TiP$_2$O$_7$ in P2$_1$/c
functional: r2SCAN meta-GGA
energy above the hull (EAH): 0.0 meV atom⁻¹
cohesive energy: 5.83 eV/atom
ρ$_{calc}$: 2.85 g/cm³
expt.: TiP2O7 (cubic, Pa-3): density = 3.106 g/cm³ (x-ray data)

V3Ru2Pt3 in Immm
functional: r2SCAN meta-GGA
V$_{zz}$(Ru): -1.61 ×10²¹ V/m²
ruthenium electric field gradient (EFG) asymmetry parameter: 0.09
modulus of the ruthenium nuclear quadrupole coupling e²Qq/h: 17.9 MHz
highest zero-field quadrupole resonance frequency of the Ru nuclei: 5.37 MHz

HoCrO$_3$ in Pnma
functional: r2SCAN+U
total magnetic moment without the 4f contribution: 0.00 μB per formula unit

amorphous Ta$_{18.6}$Mg$_{12.8}$Hf$_{3.1}$O$_{65.5}$
functional: r2SCAN+rVV10
remark: a learned potential made the glass
density d: 7.00 g/cm³

VFe$_{14}$Ga in Cmmm
functional: r2SCAN meta-GGA
magnetization: 2.07 T
spin polarization P at the Fermi energy: -23 %

SrCa$_3$Se$_4$ in P4/mmm
functional: r2SCAN+rVV10
Ca–Se nearest-neighbor distance: 2.92 Å
Sr–Se nearest-neighbor distance: 3.00 Å

Pt$_4$CuAl$_3$ in I4/mmm
functional: r2SCAN meta-GGA
Pt 5d electron count per atom (filled states): 9.1
normalized first moment of the occupied Pt 5d projected density of states about E$_F$: -4.41 eV
Cu 3d electron count per atom (filled states): 9.8
normalized first moment of the occupied Cu 3d projected density of states about E$_F$: -2.90 eV
Al 3p electron count per atom (filled states): 2.2
normalized first moment of the occupied Al 3p projected density of states about E$_F$: -5.28 eV

BaPbTi$_2$O$_6$ in Pmm2
functional: DFT (PBEsol)
remark: without LO-TO splitting
highest optical phonon frequency at Γ: 677 cm-1

InGa$_2$NAs$_2$ in Imm2
functional: r2SCAN meta-GGA
lowest ω$_{opt}$(Γ) (< 0 if imaginary): 62.84 cm-1

β-RbSmMo$_2$O$_8$, point defect Sm$_{\mathrm{Rb}}$
functional: r2SCAN with HSE06 band edges
remark: further charges may be stable
zero-phonon line (ZPL) for hole capture at q = +1: 4.23 eV
structural relaxation energy after a defect of charge +1 captures a hole: 0.59 eV
average phonon energy for hole capture in charge state +1: 75 meV
Huang–Rhys factor (lower bound) for hole capture in the +1 charge state: 7.9
classical activation barrier to radiationless hole capture at a centre of charge +1: 5.56 eV
vertical emission energy for radiative hole capture by the +1 state: 3.64 eV

Sr$_2$GaTaO$_6$ in I4/m
functional: r2SCAN meta-GGA
energy above the hull (EAH): 0.0 meV atom⁻¹
cohesive energy: 6.19 eV/atom
ρ$_{calc}$: 7.07 g/cm³
formation energy E$_f$ calculated with spin–orbit coupling (SOC): -3.050 eV/atom

Y$_6$Ag$_2$Al in Immm
functional: r2SCAN meta-GGA
Y-4d N(E$_F$) per eV per Y atom: 1.01
Ag-4d N(E$_F$) per eV per Ag atom: 0.078
Al-3p N(E$_F$) per eV per Al atom: 0.39